Crystal; Space group; Functional; Volume of the unit cell [Å³]; Number of atoms in the cell; Volume per atom [Å³]
AlYO3; P3m1, trigonal; PBE; 63.06; 5; 12.61